crystal; space group; method; result
BePt4Th2Si3; P-4m2, tetragonal; r2SCAN; "E_above_hull 1 meV atom⁻¹; cohesive energy (E_coh) 6.38 eV atom⁻¹; total DOS at the Fermi energy 0.54 per eV per atom; γ_bare 12.8 mJ/(mol K²); ρ 12.68 g/cc; ΔHf (incl. SOC) -1.132 eV atom⁻¹"
AlCo4La; Cmmm, orthorhombic; r2SCAN; "E_above_hull 71 meV atom⁻¹; cohesive energy (E_coh) 4.54 eV atom⁻¹; total DOS at the Fermi energy 0.53 per eV per atom; γ_bare 7.44 mJ/(mol K²); ρ 7.17 g/cc"
Pt6NiMg; P4/mmm, tetragonal; r2SCAN; "E_above_hull 16 meV atom⁻¹; cohesive energy (E_coh) 5.41 eV atom⁻¹; total DOS at the Fermi energy 0.89 per eV per atom; γ_bare 16.88 mJ/(mol K²); ρ 17.65 g/cc; ΔHf (incl. SOC) -0.332 eV atom⁻¹"
Ga6Rh7La4; Im-3m, cubic; r2SCAN; "E_above_hull 91 meV atom⁻¹; cohesive energy (E_coh) 4.97 eV atom⁻¹; total DOS at the Fermi energy 0.50 per eV per atom; γ_bare 20.1 mJ/(mol K²); ρ 8.73 g/cc"
Hf4CaSe8; R-3m, rhombohedral; r2SCAN+rVV10; "E_above_hull 8 meV atom⁻¹; cohesive energy (E_coh) 5.52 eV atom⁻¹; total DOS at the Fermi energy 0.31 per eV per atom; γ_bare 9.5 mJ/(mol K²); ρ 6.98 g/cc; ΔHf (incl. SOC) -1.629 eV atom⁻¹"
RhMgSc; I4mm, tetragonal; r2SCAN; "E_above_hull 100 meV atom⁻¹; cohesive energy (E_coh) 4.34 eV atom⁻¹; total DOS at the Fermi energy 0.20 per eV per atom; γ_bare 1.38 mJ/(mol K²); ρ 5.17 g/cc"
V2LiK3F9; C2/m, monoclinic; r2SCAN+U; "E_above_hull 10 meV atom⁻¹; total DOS at the Fermi energy 0.16 per eV per atom; γ_bare 5.7 mJ/(mol K²); ρ 3.35 g/cc"
IrRb4O6; R-3c, rhombohedral; r2SCAN; "E_above_hull 22 meV atom⁻¹; cohesive energy (E_coh) 3.71 eV atom⁻¹; total DOS at the Fermi energy 0.26 per eV per atom; γ_bare 6.8 mJ/(mol K²); ρ 4.93 g/cc; ΔHf (incl. SOC) -1.255 eV atom⁻¹"
Fe2Mn; Immm, orthorhombic; r2SCAN; "E_above_hull 140 meV atom⁻¹; cohesive energy (E_coh) 4.05 eV atom⁻¹; total DOS at the Fermi energy 0.67 per eV per atom; γ_bare 4.74 mJ/(mol K²); ρ 7.39 g/cc"
AlPuLi2H8; P-1, triclinic; r2SCAN; "E_above_hull 55 meV atom⁻¹; cohesive energy (E_coh) 2.73 eV atom⁻¹; total DOS at the Fermi energy 0.04 per eV per atom; γ_bare 1.1 mJ/(mol K²); ρ 4.31 g/cc; ΔHf (incl. SOC) -0.331 eV atom⁻¹"
IrHgIn3; Pm-3m; r2SCAN; "E_above_hull 0.0 meV atom⁻¹; cohesive energy (E_coh) 3.17 eV atom⁻¹; total DOS at the Fermi energy 0.24 per eV per atom; γ_bare 2.85 mJ/(mol K²); ρ 8.87 g/cc; ΔHf (incl. SOC) -0.206 eV atom⁻¹"
ZnPtZr2; Amm2, orthorhombic; r2SCAN; "E_above_hull 59 meV atom⁻¹; cohesive energy (E_coh) 5.34 eV atom⁻¹; total DOS at the Fermi energy 0.82 per eV per atom; γ_bare 7.76 mJ/(mol K²); ρ 9.70 g/cc; ΔHf (incl. SOC) -0.706 eV atom⁻¹"
BiInAg; Immm, orthorhombic; r2SCAN+rVV10; "E_above_hull 105 meV atom⁻¹; cohesive energy (E_coh) 2.73 eV atom⁻¹; total DOS at the Fermi energy 0.42 per eV per atom; γ_bare 2.94 mJ/(mol K²); ρ 9.79 g/cc; ΔHf (incl. SOC) 0.059 eV atom⁻¹"
V6FeNi; Pm-3; r2SCAN; "E_above_hull 0.0 meV atom⁻¹; cohesive energy (E_coh) 4.80 eV atom⁻¹; total DOS at the Fermi energy 0.69 per eV per atom; γ_bare 13.04 mJ/(mol K²); ρ 7.01 g/cc"
PtNi2P; Cmcm, orthorhombic; r2SCAN; "E_above_hull 0.0 meV atom⁻¹; cohesive energy (E_coh) 5.05 eV atom⁻¹; total DOS at the Fermi energy 0.38 per eV per atom; γ_bare 3.56 mJ/(mol K²); ρ 12 g/cc; ΔHf (incl. SOC) -0.439 eV atom⁻¹"
In2ZnPt2PdZr3; Amm2, orthorhombic; r2SCAN; "E_above_hull 0.0 meV atom⁻¹; cohesive energy (E_coh) 5.17 eV atom⁻¹; total DOS at the Fermi energy 0.29 per eV per atom; γ_bare 6.12 mJ/(mol K²); ρ 10.48 g/cc; ΔHf (incl. SOC) -0.858 eV atom⁻¹"
VFe2Te4; C2/m, monoclinic; r2SCAN; "E_above_hull 70 meV atom⁻¹; cohesive energy (E_coh) 3.54 eV atom⁻¹; total DOS at the Fermi energy 0.46 per eV per atom; γ_bare 7.56 mJ/(mol K²); ρ 6.15 g/cc; ΔHf (incl. SOC) -0.233 eV atom⁻¹"
Sn2InAuBa; I4mm, tetragonal; r2SCAN; "E_above_hull 9 meV atom⁻¹; cohesive energy (E_coh) 3.46 eV atom⁻¹; total DOS at the Fermi energy 0.35 per eV per atom; γ_bare 4.05 mJ/(mol K²); ρ 8.04 g/cc; ΔHf (incl. SOC) -0.592 eV atom⁻¹"
Mg5SrBa4; P4/mmm, tetragonal; r2SCAN; "E_above_hull 31 meV atom⁻¹; cohesive energy (E_coh) 1.90 eV atom⁻¹; total DOS at the Fermi energy 0.77 per eV per atom; γ_bare 18.3 mJ/(mol K²); ρ 3.07 g/cc"
InZr3N; R-3c, rhombohedral; r2SCAN; "E_above_hull 93 meV atom⁻¹; cohesive energy (E_coh) 5.82 eV atom⁻¹; total DOS at the Fermi energy 0.59 per eV per atom; γ_bare 6.95 mJ/(mol K²); ρ 7.29 g/cc"
La3YAg2; Pmc21; r2SCAN; "E_above_hull 19 meV atom⁻¹; cohesive energy (E_coh) 3.79 eV atom⁻¹; total DOS at the Fermi energy 0.97 per eV per atom; γ_bare 13.80 mJ/(mol K²); ρ 6.62 g/cc"
Au4NbTi; P4/mmm, tetragonal; r2SCAN; "E_above_hull 68 meV atom⁻¹; cohesive energy (E_coh) 4.39 eV atom⁻¹; total DOS at the Fermi energy 0.68 per eV per atom; γ_bare 9.66 mJ/(mol K²); ρ 14.83 g/cc; ΔHf (incl. SOC) -0.285 eV atom⁻¹"
PtLaH5; C2/c, monoclinic; r2SCAN; "E_above_hull 0.0 meV atom⁻¹; cohesive energy (E_coh) 3.60 eV atom⁻¹; total DOS at the Fermi energy 0.08 per eV per atom; γ_bare 1.40 mJ/(mol K²); ρ 7.60 g/cc; ΔHf (incl. SOC) -0.555 eV atom⁻¹"
CrTi3B4; Pmmm, orthorhombic; r2SCAN; "E_above_hull 42 meV atom⁻¹; cohesive energy (E_coh) 6.11 eV atom⁻¹; total DOS at the Fermi energy 0.31 per eV per atom; γ_bare 5.84 mJ/(mol K²); ρ 4.94 g/cc"